CrN2 [No. 194]; DFT-r2SCAN; volume of the conventional unit cell (Z = 2) 46.68 Å³
Pd5Sn2 [Ibam]; r2SCAN+D3(BJ)-ATM; conventional cell volume 464.8 Å³; number of atoms in the cell 28